Computed values

Si: the Si(001) surface with 3 O and 2 Si added, structure 193c7c by PBEsol → energy difference ΔE with respect to the starting configuration 0.30 eV